Q: What does HSE06 hybrid DFT give for Ga5P3Sb2 (R3m) (+2% biaxial strain in the (11-20) plane)?
A: The energy relative to the unstrained cell is 9.469 meV/atom and the mean in-plane stress, positive in tension is 3.101 GPa.